Computed values

Task: estimate the r2SCAN+rVV10 result for SrMnGaP in P4/nmm.
Answer: conventional cell volume 176.2 Å³ and number of formula units Z 2

Q: What does TM give for Nb3Pd in Pm-3n?
A: The volume of the conventional unit cell is 136.9 Å³ and the number of atoms in the cell is 8.

Task: estimate the DFT-LDA result for SrCl2 (strontium chloride) in P-3m1.
Answer: volume of the conventional unit cell 86.80 Å³ and number of formula units Z 1

Task: estimate the PET-OMat-S (machine-learned potential) result for Rb2CdSnIBr5 in Pmmm.
Answer: cell volume (10 atoms) 390.7 Å³